Computed values

Calculations on CrB-type CaSi with PET-MAD-S 1.6 (machine-learned potential) yield a cell volume V (8 atoms) of 190.2 Å³.
Calculations on 3R-MoSSe with optB88-vdW yield a unit cell volume (hexagonal axes) of 178.8 Å³, a number of formula units Z of 3 and a volume per atom of 19.87 Å³.
With PBEsol, we obtain for wurtzite ZnSe in #186 a unit-cell volume of 89.82 Å³ and a number of formula units Z of 2.
Calculations on BaPtAl6 in P4/mmm with PBEsol yield a unit-cell volume (8 atoms) of 163.1 Å³ and a volume per atom of 20.39 Å³.
Calculations on Cd₇S₄Se₃ in #44 with r2SCAN+D4 yield a unit cell volume of 742.1 Å³ and a number of atoms in the cell of 28.
Calculations on ordered AuCd₀.₅Zn₀.₅ in #123 with MACE-MPA-0 (machine-learned potential) yield a volume of the unit cell (4 atoms) of 71.09 Å³.
Calculations on SrCaRuO₄ in #107 with PBEsol yield a unit-cell volume (Z = 2) of 178.8 Å³.
With PBEsol, we obtain for Ni in #225 a cell volume (4 atoms) of 41.55 Å³.